DFT-PBE gives Hf3Si3N8 (P-6) a conventional cell volume of 193.0 Å³ and a number of atoms in the cell of 14.
DFT (r2SCAN) predicts that Ir3Te2Se6 (R-3) has a cell volume (hexagonal axes) of 714.1 Å³ and a number of atoms in the cell of 33.
DFT-PBEsol predicts that Nb4CoNi3Ge4 (I-42m) has a unit cell volume of 335.1 Å³, a number of formula units Z of 2 and a volume per atom of 13.96 Å³.
PET-OMAD-S (machine-learned potential) gives rock-salt rubidium fluoride (Fm-3m) a conventional cell volume of 176.8 Å³ and a number of formula units Z of 4.